SrV2O6 (C2/m) by r2SCAN -> ΔE_hull 33 meV atom⁻¹, atomization energy per atom 5.92 eV/atom, D_calc 4.02 g/cm³
ordered Mg0.25Cd0.75Br2 (R-3m) by r²SCAN+rVV10 -> ΔE_hull 5 meV atom⁻¹, atomization energy per atom 2.68 eV/atom, D_calc 4.89 g/cm³
Ba2PuTiO6 (Fm-3m) by r2SCAN -> ΔE_hull 21 meV atom⁻¹, atomization energy per atom 6.26 eV/atom, D_calc 7.52 g/cm³, spin-orbit-corrected formation energy per atom -3.375 eV/atom
alpha-zinc borate phosphate by r2SCAN -> ΔE_hull 5 meV atom⁻¹, atomization energy per atom 4.94 eV/atom, D_calc 4.42 g/cm³; vs experiment: density = 4.442 g/cm³ (monoclinic, calculated from X-ray cell)
PtS2 (platinum disulfide) (Fd-3m) by r2SCAN -> ΔE_hull 0.0 meV atom⁻¹, atomization energy per atom 4.31 eV/atom, D_calc 6.89 g/cm³, spin-orbit-corrected formation energy per atom -0.453 eV/atom; vs experiment: PtS2 (P-3m1): cohesive energy = 4.25 eV per atom (heats of formation), density = 7.83 g/cm³, formation enthalpy = -108.8 kJ/mol
CsAuBr2Cl6 (P1) by r²SCAN+rVV10 -> ΔE_hull 33 meV atom⁻¹, atomization energy per atom 2.29 eV/atom, D_calc 3.77 g/cm³, spin-orbit-corrected formation energy per atom -0.751 eV/atom
GaS2BrO8 (C2/m) by r2SCAN -> ΔE_hull 56 meV atom⁻¹, atomization energy per atom 4.01 eV/atom, D_calc 3.19 g/cm³
Ca5Si2O8(CO3) (P21/c) by r2SCAN -> ΔE_hull 0.0 meV atom⁻¹, atomization energy per atom 6.18 eV/atom, D_calc 3.05 g/cm³; vs experiment: density = 3.01 g/cm³ (spurrite)
C17H14Cl2O4 (P-1) by r²SCAN+rVV10 -> ΔE_hull 235 meV atom⁻¹, atomization energy per atom 5.04 eV/atom, D_calc 1.54 g/cm³
SO2Cl2 (sulfuryl chloride) (Fdd2) by r²SCAN+rVV10 -> ΔE_hull 0.0 meV atom⁻¹, atomization energy per atom 3.15 eV/atom, D_calc 2.16 g/cm³
SrCuW2O8 (P-1) by r2SCAN -> ΔE_hull 49 meV atom⁻¹, atomization energy per atom 5.99 eV/atom, D_calc 6.59 g/cm³, spin-orbit-corrected formation energy per atom -2.286 eV/atom
K3AlS3 (C2/m) by r²SCAN+rVV10 -> ΔE_hull 0.0 meV atom⁻¹, atomization energy per atom 3.75 eV/atom, D_calc 2.05 g/cm³
K2CaYbP2 (P-4m2) by r²SCAN+rVV10 -> ΔE_hull 38 meV atom⁻¹, atomization energy per atom 3.19 eV/atom, D_calc 3.21 g/cm³, spin-orbit-corrected formation energy per atom -0.952 eV/atom
CdTeF6 (R-3) by r2SCAN -> ΔE_hull 107 meV atom⁻¹, atomization energy per atom 3.30 eV/atom, D_calc 4.51 g/cm³, spin-orbit-corrected formation energy per atom -2.211 eV/atom
RaSrHfSnO6 (F-43m) by r2SCAN -> ΔE_hull 26 meV atom⁻¹, atomization energy per atom 6.00 eV/atom, D_calc 8.24 g/cm³, spin-orbit-corrected formation energy per atom -3.003 eV/atom
NaCa3RhO6 (R-3c) by r2SCAN -> ΔE_hull 0.0 meV atom⁻¹, atomization energy per atom 5.02 eV/atom, D_calc 4.20 g/cm³